{"formula": "GdO₇SbScY", "sg": "Imma", "xc": "r²SCAN", "Cv (T = 50 K) [J/(mol K)]": 32, "Cv (T = 100 K) [J/(mol K)]": 87, "Cv (T = 200 K) [J/(mol K)]": 169, "Cv (T = 298 K) [J/(mol K)]": 212, "Cv (T = 600 K) [J/(mol K)]": 255, "Cv (T = 1000 K) [J/(mol K)]": 267}
{"formula": "MgO₄Se", "sg": "Cmce", "xc": "r²SCAN", "Cv (T = 50 K) [J/(mol K)]": 16.2, "Cv (T = 100 K) [J/(mol K)]": 47.4, "Cv (T = 200 K) [J/(mol K)]": 87.0, "Cv (T = 298 K) [J/(mol K)]": 108.0, "Cv (T = 600 K) [J/(mol K)]": 134.4, "Cv (T = 1000 K) [J/(mol K)]": 143.4}